DFT results

Within HSE06+BSE, calcium titanate-type magnesium aluminate ((001)-plane biaxial strain: +3.6%, cell clamped out of plane) is found to have a 589 nm refractive index with excitonic contributions included of 1.837. In the lab, unstrained MgAl2O4 (spinel, Fd-3m) shows a refractive index of 1.72 (visible light).
Within HSE06+BSE, Li₂ClBr in R3̄m is found to have a 589 nm refractive index with excitonic contributions included of 1.967.
Within HSE06+BSE, GaAl6BN8 in P-4m2 (+1% biaxial strain in the (001) plane) is found to have a 589 nm refractive index with excitonic contributions included of 2.250.
Within HSE06+BSE, AlScN₂ in Pmc2₁ is found to have a 589 nm refractive index with excitonic contributions included of 2.500.